Computed values

According to LAK, HfTi5N6 (P2/m) has an average DOS within approximately ±0.4 eV of the Fermi level of 0.413 states/eV per atom.

According to DFT (PBEsol), neutral zirconium on the titanium site (site 1 of 2) in ZrTi3Mo4Si8 (C2) (32 atoms per supercell) has an average DOS within approximately ±0.4 eV of the Fermi level of 0.602 states/eV per atom.